DFT results

| Crystal | Space group | Functional | Result |
|---|---|---|---|
| orthorhombic AsPRu | Pmn2₁, orthorhombic | HSE06 | high-frequency dielectric constant 16.1; refraction index 4.02; birefringence 0.360; electronic zero-frequency reflectivity R(0) 0.361; electronic polarisability 9.38 Å³ per formula unit |
| monoclinic O₃SeSr | P2₁/c, monoclinic | HSE06 | high-frequency dielectric constant 3.00; refraction index 1.73; birefringence 0.114; electronic zero-frequency reflectivity R(0) 0.072; electronic polarisability 7.64 Å³ per formula unit |
| orthorhombic Ba₅Ga₄Se₁₀ | Fmm2, orthorhombic | r²SCAN and r²SCAN+rVV10 | high-frequency dielectric constant 6.19; ε0 − ε∞ 9.23; refraction index 2.49; birefringence 0.079; electronic zero-frequency reflectivity R(0) 0.182; electronic polarisability 81.4 Å³ per formula unit |
| trigonal Li₅NaS₆Zn₃ | P31m, trigonal | r²SCAN | high-frequency dielectric constant 4.51; lowest zone-centre optical mode frequency 107 cm⁻¹; highest zone-centre vibrational frequency including the LO shift 478 cm⁻¹; average frequency ω_avg of the polar lattice vibrations 216 cm⁻¹ |